Calculated properties

- orthorhombic Sb2O2(SO4) in P2_12_12, #18: r2SCAN+rVV10 vibrational entropy (50 K) 24.3 J/(mol K), vibrational entropy (100 K) 64.8 J/(mol K), vibrational entropy (200 K) 136.8 J/(mol K), vibrational entropy (298 K) 193.5 J/(mol K), vibrational entropy (600 K) 319.5 J/(mol K), vibrational entropy (1000 K) 424.8 J/(mol K)
- tetragonal Ti4ZnIn3 in P4/mmm, #123: r2SCAN meta-GGA energy above hull 16 meV/atom, cohesive energy 3.68 eV/atom, states at Fermi level 0.48 per eV per atom, unenhanced Sommerfeld coefficient 9.04 mJ/(mol K²), density 6.87 g/cm³
- Co2Pt2NiAl in C2/m, (010) surface, 3.7 Å film: PBEsol+DMFT electronic heat capacity coefficient γ 189.84 mJ/(mol K²)
- Fe3Ni3Ga2 in Pmmm: r2SCAN meta-GGA energy above hull 50 meV/atom, cohesive energy 4.39 eV/atom, states at Fermi level 0.44 per eV per atom, unenhanced Sommerfeld coefficient 8.32 mJ/(mol K²), density 8.52 g/cm³